{"compound": "Mg3PtAl3Ge2", "space_group": "P-62m", "method": "GGA-PBEsol", "shear modulus G [GPa]": 46, "elastic modulus (E) [GPa]": 116}
{"compound": "strontium bismuth antimonide (SrBiSb)", "space_group": "P2₁/m", "method": "r2SCAN+rVV10", "shear modulus G [GPa]": 18.5, "elastic modulus (E) [GPa]": 47.2, "Poisson coefficient": 0.27, "density [g/cm3]": 7.03, "inverse volume compressibility [GPa]": 33.7, "universal elastic anisotropy index": 0.90}